DFT results

NbN2 [I4/mcm]
functional: r2SCAN meta-GGA
unit cell volume (Z = 4): 109.0 Å³

CuPd₂Sc [P4/mmm]
functional: r2SCAN meta-GGA
unit cell volume (4 atoms): 59.80 Å³

PbTi₂C MAX phase
functional: DFT (PBEsol)
unit cell volume: 121.7 Å³
number of atoms in the cell: 8

Zr₄Cs₃Se₈ [R-3m]
functional: r²SCAN+rVV10
unit-cell volume (hexagonal axes, 45 atoms): 1314 Å³